Calculated properties

Ba3CaPdO6 in R-3c, holes; HSE06 + spin-orbit coupling; Seebeck coefficient at 300 K (doping 1e+18 per cm³): 614 μV/K; Seebeck coefficient at 300 K (doping 1e+19 per cm³): 416 μV/K; Seebeck coefficient at 300 K (doping 1e+20 per cm³): 223 μV/K; Seebeck coefficient at 300 K (doping 1e+21 per cm³): 69 μV/K
Sr4MgS5 in #139; GGA-PBEsol; volume: 25.1 Å³/atom
Sc3Hf2TaB12(10-11) surface in #191; r²SCAN; work function: 3.75 eV
Sr2NiPt3Sn4 in P-4m2; r²SCAN; interband ε2 (3 eV): 5.4; interband ε2 (5 eV): 6.8
CsRbTe in F-43m; PET-OMAD-S (machine-learned potential); elastic Debye temperature: 100.2 K
KVOF4 in #14; r²SCAN; bulk over shear modulus: 1.90; longitudinal sound speed: 3.46 km/s; transverse sound speed: 1.92 km/s; mean sound speed: 2.14 km/s; Debye temperature: 262 K; minimum lattice thermal conductivity: 0.69 W/(m K)
Fr2CsCuF6 in #225, in the unit cell of Fr2CsAgF6; r²SCAN; lowest optical phonon at the zone centre (negative if imaginary): 26.24 cm⁻¹
Ba3YHf2O9 in #164; MN15-L; density of states within about 0.4 eV of the Fermi level: 0.586 states/eV per atom
P63/mmc MoS2(0001) on P4/nmm SrTiN2(001); r2SCAN+rVV10; work of separation: 0.59 J/m²; shortest distance across: 3.22 Å; interface dipole: 1.85 eV
WPd2Ag(110) surface in #123, slab thickness = 3.9 Å; HSE12s; density of states within about 0.2 eV of the Fermi level: 0.505 states/eV per atom
AmZrO3 in Pnma; r2SCAN shifted to the HSE06 gap; theoretical onset above band gap: 0.12 eV; onset of direct absorption at 10 per μm: 1.83 eV; direct absorption at 589 nm: 19 per μm; efficiency of an ideal solar cell 0.5 μm thick by direct absorption: 28.3 %
Y2Ag3ScTe6 in C2/m; r2SCAN+rVV10; nearest neighbours (Ag–Te): 2.86 Å; nearest neighbours (Sc–Te): 2.94 Å; nearest neighbours (Y–Te): 3.07 Å
CuInNpSe3 in Cmcm; r2SCAN+rVV10; hole mass (along b): 0.53 m_e; hole mass (along a): 0.80 m_e; hole mass (along c): 1.2 m_e
CrNbVO6 in #102; r2SCAN+U; Curie temperature: 111 K; mean field temperature: 167 K; Curie Weiss temperature: 94 K; magnon bandwidth: 121 meV; spin wave stiffness: 77 meV Å²; exchange stiffness: 1.3 pJ/m
NbAsS in #71, under uniaxial strain of +3% in the [001] direction, other dimensions fixed; GGA-PBEsol; lowest optical phonon at the zone centre (negative if imaginary): 34.65 cm⁻¹
aluminum monosulfide (AlS) in #194; r2SCAN+rVV10; energy of formation: -1.01 eV/atom
CaGd5Y2N8 in #139; r²SCAN; density: 7.65 g/cm³; energy above competing phases: 29 meV/atom; cohesive energy: 5.98 eV/atom; states at Fermi level: 0.24 per eV per atom
C12H16N2O12 in #2; r2SCAN+rVV10; mean electron mass: 5.90 m_e
Cu9O2(PO4)4(OH)2(001) surface in #2, terminated by O (out of CuO), with CuO, P (out of OP), half a plane of O, half a plane of O, O (out of OP), H, Cu, Cu (out of CuO) and O beneath; r²SCAN; empty surface states below conduction bottom: 0.34 eV; tensile surface stress averaged over directions: 1.2 N/m
cubic Ar(111) on top of trigonal CaMg2N2(0001); r2SCAN+rVV10 with HSE06 band edges; valence offset (film less substrate): -7.84 eV; conduction offset (film less substrate): -0.734 eV
RbScGeS3 in #11; r2SCAN+rVV10; energy above hull: 27 meV/atom; cohesive energy: 4.53 eV/atom; density: 3.27 g/cm³
Cu2BeSnTe4 in I-4; Boltzmann equation in r2SCAN+rVV10; share of the lattice thermal conductivity that is tunnelling between modes at 300 K by the Boltzmann equation in r2SCAN: 0.58 %; ratio of the best direction's lattice thermal conductivity to the worst's at 300 K by the Boltzmann equation in r2SCAN: 1.17; lattice thermal conductivity in its worst direction at 300 K by the Boltzmann equation in r2SCAN: 8.34 W/(m K); mean width of the phonons, as a share of their frequency, at 300 K by the Boltzmann equation in r2SCAN: 1.04 %; mean lattice thermal conductivity in r2SCAN with dispersion forces at 300 K: 9.31 W/(m K)
Ag2GaAlSe4 in #82, Al vacancy (V_Al), at the chemical potential limit most favorable to the defect; r2SCAN+rVV10 with HSE06 band edges; formation energy with Fermi level at valence band top (charge -3): 5.01 eV
V2IrPt8 in C2/m; r²SCAN; states at the Fermi level: 0.93 per eV per atom
K2BiInI6 in R3; r2SCAN+rVV10; energy of formation: -0.95 eV/atom
TlAlP2S7 in #5; r²SCAN; energy above hull: 1 meV/atom; cohesive energy: 3.58 eV/atom; density: 3.28 g/cm³; formation energy with spin-orbit coupling: -0.554 eV/atom
TiRuRhZn, (110) film, about 9 Å thick, with Co for the outermost Rh; HISS+SOC (remark: doubtful: the run may have ended in a false, metastable or unconverged electronic or spin state); work function: 4.63 eV
Ga4AlAs3Sb2 in #160; MS1; volume: 25.5 Å³/atom
BaGaAlSe4 in #125, p-type carriers; r2SCAN + spin-orbit coupling; Seebeck coefficient at 900 K (doping 1e+18 per cm³): 709 μV/K; Seebeck coefficient at 900 K (doping 1e+19 per cm³): 511 μV/K; Seebeck coefficient at 900 K (doping 1e+20 per cm³): 315 μV/K; Seebeck coefficient at 900 K (doping 1e+21 per cm³): 130 μV/K
Ca10(O2)(PO4)6 in P-3; r²SCAN; r2SCAN gap without the coupling: 3.62 eV
a-Ta2O5-La2O3 (43 mol% La2O3, balance Ta2O5); r2SCAN+rVV10 (remark: a learned potential made the glass); Cahill-Pohl minimum thermal conductivity at 300 K: 0.71 W/(m K); Cahill-Pohl minimum thermal conductivity at high temperature: 0.76 W/(m K); longitudinal speed of sound: 4.07 km/s; transverse speed of sound: 2.06 km/s
Sr2CaO2I2 in #12; r²SCAN; bulk modulus: 31 GPa